{"compound": "C20H14F4I2N4O2", "space_group": "P-1", "method": "r2SCAN+rVV10", "unsigned quadrupole coupling constant (QCC) of I [MHz]": 2173, "frequency of the uppermost I NQR line [MHz]": 651}
{"compound": "tetragonal BiLaOS2", "method": "r2SCAN shifted to the HSE06 gap + SOC", "static refractive index n(0)": 3.79, "clamped-ion dielectric permittivity ε(∞)": 14.3, "refractive index at 589 nm": 3.73, "long-wavelength refractive-index anisotropy": 1.402, "birefringence at a wavelength of 589 nm": 0.937, "direct absorption onset at α = 1 μm⁻¹ [eV]": 0.69}
{"compound": "FePS", "space_group": "P2_1/c, #14", "method": "r2SCAN + SOC", "remark": "The undoped crystal's own electrons and holes change the coefficient by 10 μV/K or more up to 10¹⁹ per cm³ at 600 K and up to 10²⁰ at 900 K, and the second set's often at heavier doping and lower temperature too. Those values, of which some even have their sign reversed, hang on the gap, and on giving electrons and holes the same relaxation time. r2SCAN usually makes a gap too narrow", "thermopower of the undoped material at 600 K assuming DOS-proportional scattering [μV K⁻¹]": -427, "thermopower of the undoped material at 900 K assuming DOS-proportional scattering [μV K⁻¹]": -306}
{"compound": "La2Au4Ge3Bi", "space_group": "P-4m2, #115", "method": "DFT (r2SCAN)", "ε″ (interband, 0.5 eV)": 56, "ε″ (interband, 0.75 eV)": 48, "ε″ (interband, 1 eV)": 35, "ε″ (interband, 1.25 eV)": 32, "ε″ (interband, 1.5 eV)": 27, "ε″ (interband, 2 eV)": 22}
{"compound": "YB12", "space_group": "Fm-3m, #225", "method": "DFT (r2SCAN)", "C11 [GPa]": 443, "C12 [GPa]": 114, "C44 [GPa]": 250}
{"compound": "Au4Mg4Ca3", "space_group": "Immm, #71", "method": "DFT (r2SCAN)", "reflectivity (450 nm) [%]": 63, "reflectivity (550 nm) [%]": 73, "reflectivity (633 nm) [%]": 77, "reflectivity (650 nm) [%]": 78}
{"compound": "CaAu2GeSe4", "space_group": "I222", "method": "HSE06 + SOC", "undoped electrical conductivity over relaxation time along the a axis at 900 K [×10¹⁸ per Ω m s]": 0.00029, "intrinsic b-axis conductivity normalised by the relaxation time τ at 900 K [×10¹⁸ per Ω m s]": 0.00047, "intrinsic c-axis conductivity normalised by the relaxation time τ at 900 K [×10¹⁸ per Ω m s]": 0.00034}
{"compound": "VPu3Na4S8", "space_group": "R-3m, #166", "method": "DFT (r2SCAN)", "E_form [eV/atom]": -1.76}
{"compound": "RuZnTeO6", "space_group": "P4_2nm, #102", "method": "DFT (r2SCAN)", "n(Zn 3d) per atom summed over filled states": 9.9, "occupied Zn 3d band centre relative to the VBM [eV]": -4.91, "n(Ru 4d) per atom summed over filled states": 5.8, "occupied Ru 4d band centre relative to the VBM [eV]": -3.34, "n(Te 5s) per atom summed over filled states": 0.8, "occupied Te 5s band centre relative to the VBM [eV]": -10.76}
{"compound": "In2S3", "space_group": "Cmc2_1, #36", "method": "r2SCAN and r2SCAN+rVV10", "remark": "signs depend on the cell's orientation", "23 component of the linear electro-optic tensor r [pm/V]": 2.66, "33 component of the linear electro-optic tensor r [pm/V]": -1.44, "42 component of the linear electro-optic tensor r [pm/V]": 0.91, "51 component of the linear electro-optic tensor r [pm/V]": -0.77, "13 component of the linear electro-optic tensor r [pm/V]": -0.12}
{"compound": "ordered Ge0.375Si0.625", "space_group": "R3m, #160", "system": "+1.6% uniaxial strain parallel to [0001]", "method": "DFT (r2SCAN)", "lowest optical phonon frequency at Γ (imaginary shown as negative) [1/cm]": 64.97}
{"compound": "AcIn2CsBr6", "space_group": "R3, #146", "method": "r2SCAN+rVV10 shifted to the HSE06 gap", "direct absorption onset at α = 1 μm⁻¹ [eV]": 4.06, "calculated absorption onset relative to the band gap [eV]": 0.21, "direct absorption onset at α = 10 μm⁻¹ [eV]": 4.11, "linear absorption coefficient (direct transitions, 589 nm) [per μm]": 0.00, "maximum theoretical PV efficiency for a 0.5-micrometer-thick absorber (direct absorption only) [%]": 0.0}
{"compound": "MoCu2Se4", "space_group": "I-42m, #121", "system": "+2.4% [100]/[001] shear strain", "method": "rev-vdW-DF2", "E_onset (α = 10 μm⁻¹) [eV]": 1.446, "R at 589 nm [%]": 40.03, "refractive index at 589 nm": 3.784, "k (589 nm)": 1.535, "refractive index at 193 nm": 2.125, "k (193 nm)": 1.446}
{"compound": "Cs3MgBr6", "space_group": "Cmc21", "method": "r2SCAN+rVV10", "zz component of the Mg electric-field-gradient tensor in its principal axis system [×10²¹ V/m²]": 0.91, "ηQ(Mg)": 0.09, "unsigned quadrupole coupling constant (QCC) of Mg [MHz]": 4.38, "frequency of the uppermost Mg NQR line [MHz]": 1.31}
{"compound": "Ag3NO3Se", "space_group": "R3c, #161", "system": "Sn_N center, 1/4 substitution", "method": "hybrid DFT (HSE06)", "remark": "doubtful: it includes the strain energy of another functional's geometry", "substitution energy E_sub [eV]": 0.04}
{"compound": "Cs2BaNpSe4", "space_group": "P2/m", "method": "r2SCAN+rVV10 shifted to the HSE06 gap", "calculated absorption onset relative to the band gap [eV]": 0.22, "direct absorption onset at α = 10 μm⁻¹ [eV]": 2.52, "linear absorption coefficient (direct transitions, 589 nm) [per μm]": 1.3, "maximum theoretical PV efficiency for a 0.5-micrometer-thick absorber (direct absorption only) [%]": 19.7}